Calculated properties

m-hafnium(IV) oxide, Al_Hf-Sr_Hf by r2SCAN => pair binding energy (Al_Hf[-] + Sr_Hf[2-] ⇌ (Al_Hf-Sr_Hf)[3-], energy cost of separating the pair) 0.21 eV
alpha-quartz silicon(IV) oxide (P3₂21), C_O-Kᵢ by PBE0 (remark: C_O–K_i(+2) may not be converged) => pair binding energy (C_O[+] + Kᵢ[+] ⇌ (C_O-Kᵢ)[2+], energy cost of separating the pair) 0.20 eV
alpha-aluminum(III) oxide (R-3c), C_Al-Ti_Al by HSE06 (remark: C_Al–Ti_Al(-3) has rearranged away from the named sites; the host may rearrange around C_Al(-3)) => pair binding energy (C_Al[3-] + Ti_Al[0] ⇌ (C_Al-Ti_Al)[3-], energy cost of separating the pair) 1.46 eV
h-BN (P63/mmc), Be on B's site next to a vacancy of B by r2SCAN (remark: Be_B–v_B(-4) may not be converged; Be_B–v_B can rearrange into a lower defect; v_B(-3) may not be converged; v_B can rearrange into a lower defect) => pair binding energy (Be_B[-] + V_B[3-] ⇌ (Be_B-V_B)[4-], energy cost of separating the pair) -1.49 eV
InGaZnO4 (P2/m), W on In's site next to a vacancy of Ga, an ordered alloy by r2SCAN (remark: W_In–v_Ga(0) can rearrange into a lower defect; W_In–v_Ga can rearrange into a lower defect; W_In(+3) may not be converged; v_Ga can rearrange into a lower defect) => pair binding energy (W_In[3+] + V_Ga[3-] ⇌ (W_In-V_Ga)[0], energy cost of separating the pair) 3.14 eV
cubic diindium trioxide, C_O-Hf_In by HSE06 (remark: C_O–Hf_In(+2) has rearranged away from the named sites) => pair binding energy (C_O[2+] + Hf_In[+] + e⁻ ⇌ (C_O-Hf_In)[2+], energy cost of separating the pair) -0.49 eV
beta-gallium sesquioxide, C_O-Ti_Ga by HSE06 (remark: C_O–Ti_Ga(+6) has rearranged away from the named sites; C_O–Ti_Ga(+6) may not be converged; the host may rearrange around C_O–Ti_Ga(+6); C_O(+5) may not be converged) => pair binding energy (Fermi level at the host's own trapped hole's level, energy cost of separating the pair) -1.39 eV
m-zirconium(IV) oxide, Hᵢ-Oᵢ by HSE06 => pair binding energy (Fermi level in the middle of the gap, energy cost of separating the pair) 1.01 eV, pair binding energy (Fermi level at the conduction band minimum, energy cost of separating the pair) -0.16 eV, pair binding energy (neutral defects, energy cost of separating the pair) 2.61 eV
elemental silicon (Si), Zn_Si-Zn_Si by HSE06 => pair binding energy (Fermi level at the valence band maximum, energy cost of separating the pair) 1.67 eV, pair binding energy (Fermi level in the middle of the gap, energy cost of separating the pair) 1.42 eV, pair binding energy (Fermi level at the conduction band minimum, energy cost of separating the pair) 0.37 eV, pair binding energy (neutral defects, energy cost of separating the pair) 1.65 eV
gallium mononitride (GaN), In_Ga-Fᵢ by HSE06 (remark: In_Ga–F_i can rearrange into a lower defect; F_i can rearrange into a lower defect) => pair binding energy (In_Ga[0] + Fᵢ[-] ⇌ (In_Ga-Fᵢ)[-], energy cost of separating the pair) 0.24 eV
zircon-type hafnium(IV) silicate, V_Hf-Hᵢ by r2SCAN (remark: v_Hf(-4) may not be converged) => pair binding energy (V_Hf[4-] + Hᵢ[+] ⇌ (V_Hf-Hᵢ)[3-], energy cost of separating the pair) 3.13 eV
4H-carborundum, Mg_Si-Si_C by HSE06 => pair binding energy (Fermi level in the middle of the gap, energy cost of separating the pair) 0.41 eV, pair binding energy (Fermi level at the conduction band minimum, energy cost of separating the pair) -0.40 eV, pair binding energy (neutral defects, energy cost of separating the pair) 1.61 eV